| Crystal | Symmetry | System | expt. | Theory | Computed bandgap [eV] |
|---|---|---|---|---|---|
| monoclinic Mg2Na3S6Sb | #12 | - | - | r²SCAN | 1.44 |
| spinel Co2CuSe4 | - | - | - | r²SCAN | 0.00 |
| tetragonal La-Ni-Cu-Sn compound La2NiCu3Sn4 | #115 | - | - | r²SCAN | 0.00 |
| monoclinic potassium strontium iron bromide KSrFeBr5 | #15 | - | - | HSE | 3.63 |
| orthorhombic Ru-Co-Rh compound Ru3Co2Rh3 | #25 | shear strain of +3% between the [010] and [001] directions | - | GGA-PBEsol | 0.00 |
| KS | Immm | - | - | HSE | 2.66 |
| orthorhombic C6H2Br2N2O | #19 | - | - | HSE06+D3(BJ) | 2.77 |
| hexagonal germanium(IV) oxide | - | - | band gap = 6.6 eV (hexagonal, quartz type) | r²SCAN | 4.22 |